Computed values

DFT-r2SCAN gives Hf$_{3}$NbCo$_{8}$ [R3m] a B$_{0}$ of 190 GPa.

DFT-PBEsol predicts that Hg$_{3}$Zn$_{4}$S$_{7}$ [I$\bar{4}$m2] has a B$_{0}$ of 70 GPa.